We ran r2SCAN on the point defect H_i in GaN (gallium(III) nitride) and found that its metastable acceptor ionization energy (0/1-) is 1.48 eV.
When Sb on Si's site next to interstitial F in diamond cubic Si in Fd-3m is calculated with r2SCAN, the metastable (2+/1+) defect level above the top of the valence band is 0.49 eV.
We ran r2SCAN on the F_O-P_Si complex in sinoite (disilicon dinitride oxide) and found that its metastable acceptor ionization energy (0/1-) is 4.83 eV, its metastable (1-/2-) defect level above the top of the valence band is 4.26 eV and its metastable (2-/3-) defect level above the top of the valence band is 5.56 eV.
We ran HSE06 on N on O's site next to Zr on Sc's site in cubic Sc2O3 in Ia-3 and found that its metastable (4+/3+) defect level above the top of the valence band is 0.77 eV, its metastable (4+/3+) defect level below the bottom of the conduction band is 4.93 eV, its metastable acceptor ionization energy (0/1-) is 5.53 eV, its metastable (0/1-) defect level below the bottom of the conduction band is 0.17 eV, its metastable (1-/2-) defect level above the top of the valence band is 5.42 eV and its metastable (1-/2-) defect level below the bottom of the conduction band is 0.27 eV.